rigid-ion Morse (force field) predicts that SrAl<sub>2</sub>TiO<sub>6</sub> (I-42m) (remark: doubtful: it relaxed to a cell whose proportions differ from the given one's by over 8%) has a volume of the unit cell of 211.0 Å³ and a number of atoms in the cell of 20.
HSE06+D3 predicts that ZnIn<sub>2</sub>GeN<sub>4</sub> (I-42m) has a unit cell volume (16 atoms) of 208.2 Å³.
PBE predicts that Mo<sub>3</sub>Co<sub>3</sub>As<sub>2</sub>P (P-62m) has a volume of the conventional unit cell of 117.4 Å³, a number of formula units Z of 1 and a volume per atom of 13.04 Å³.
r2SCAN predicts that indium orthoarsenate (InAsO<sub>4</sub>) (I-4) has a cell volume V of 226.2 Å³, a number of formula units Z of 2 and a volume per atom of 18.85 Å³.
PBEsol predicts that Mg8TiSi3S16 (Pm) has a volume of the unit cell of 557.4 Å³ and a number of formula units Z of 1.
r2SCAN gives La3NiO4 (R-3m) a volume of the unit cell (hexagonal axes, 48 atoms) of 809.3 Å³ and a volume per atom of 16.86 Å³.
HSE06 predicts that Pt<sub>3</sub>Ge (I4/mcm) has a unit cell volume (Z = 4) of 242.0 Å³.
LAK predicts that PtHg<sub>2</sub> (P4/mmm) has a unit-cell volume (3 atoms) of 73.74 Å³ and a volume per atom of 24.58 Å³.
HISS gives AuGaSSe (I2<sub>1</sub>2<sub>1</sub>2<sub>1</sub>) a unit cell volume of 359.7 Å³, a number of formula units Z of 4 and a volume per atom of 22.48 Å³.
PET-MAD-S 1.6 (machine-learned potential) predicts that GaB<sub>2</sub>P<sub>3</sub> (P3m1) has a conventional cell volume of 85.52 Å³, a number of formula units Z of 1 and a volume per atom of 14.25 Å³.
PET-OMAD-S (machine-learned potential) gives Be2Ta (Fd-3m) a unit cell volume (24 atoms) of 272.2 Å³.
r2SCAN gives Y3CoNi8 (R-3m) a cell volume (hexagonal axes, 36 atoms) of 509.8 Å³.
r2SCAN gives Ni<sub>6</sub>Pd<sub>2</sub>Pt (P4<sub>2</sub>/mnm) a unit cell volume of 220.1 Å³ and a number of formula units Z of 2.
r2SCAN predicts that niobium(II) sulfide (NbS) (P-6m2) has a unit cell volume (Z = 1) of 31.26 Å³ and a volume per atom of 15.63 Å³.
GAM gives InSn<sub>3</sub> (I-42d) a unit-cell volume (Z = 4) of 478.6 Å³.
r2SCAN predicts that TiRuSbO<sub>6</sub> (P312) has a unit cell volume of 95.94 Å³, a number of formula units Z of 1 and a volume per atom of 10.66 Å³.
HSE06+D3 predicts that 15R-ZnS (R3m) has a unit cell volume (hexagonal axes) of 577.2 Å³ and a number of formula units Z of 15.
r2SCAN predicts that MnRuAs<sub>4</sub> (P2<sub>1</sub>2<sub>1</sub>2) has a unit cell volume (12 atoms) of 208.9 Å³ and a volume per atom of 17.41 Å³.
r2SCAN predicts that Y<sub>2</sub>Rh<sub>5</sub>SnB<sub>2</sub> (P4/mbm) has a cell volume V of 295.6 Å³, a number of atoms in the cell of 20 and a volume per atom of 14.78 Å³.
PET-MAD-S 1.6 (machine-learned potential) gives HfZr<sub>4</sub>In (Cmmm) a unit cell volume (Z = 2) of 271.2 Å³.
PBEsol gives Fe<sub>4</sub>PdNi<sub>5</sub> (Pmmm) a unit-cell volume (Z = 1) of 112.1 Å³.
r2SCAN+rVV10 gives NaCaBiSnTe<sub>4</sub> (Pmmm) a volume of the conventional unit cell (Z = 1) of 251.4 Å³ and a volume per atom of 31.42 Å³.
PET-OMat-S (machine-learned potential) gives Ta<sub>7</sub>W (C2/m) a conventional cell volume of 287.6 Å³ and a number of formula units Z of 2.
HSE06 predicts that RbKAg<sub>2</sub>Te<sub>2</sub> (P-3m1) has a cell volume of 203.0 Å³ and a number of formula units Z of 1.
PBEsol gives CaIrFeGe<sub>2</sub> (I-4m2) a volume of the conventional unit cell of 169.0 Å³, a number of atoms in the cell of 10 and a volume per atom of 16.90 Å³.
r2SCAN+rVV10 gives RbRaAsS4 (P21/m) a cell volume (Z = 2) of 422.2 Å³.
r2SCAN predicts that Mg<sub>4</sub>Zn<sub>4</sub>TeSe<sub>7</sub> (Pm) has a cell volume V (16 atoms) of 403.3 Å³.
r2SCAN gives Lu<sub>3</sub>SiC (Cmcm) a conventional cell volume of 398.2 Å³ and a number of atoms in the cell of 20.
r2SCAN predicts that Mg2AgAu5 (I4/mmm) has a unit cell volume of 276.5 Å³ and a number of atoms in the cell of 16.
r2SCAN+rVV10 predicts that Cs<sub>3</sub>RbNa<sub>2</sub>Bi<sub>2</sub> (P3m1) has a unit cell volume of 364.5 Å³, a number of formula units Z of 1 and a volume per atom of 45.56 Å³.
r2SCAN gives Cs<sub>2</sub>RbAuF<sub>6</sub> (Fm-3m) a conventional cell volume (40 atoms) of 852.0 Å³.
revPBE predicts that Al<sub>2</sub>Ru (P-3m1) has a cell volume (Z = 1) of 45.55 Å³.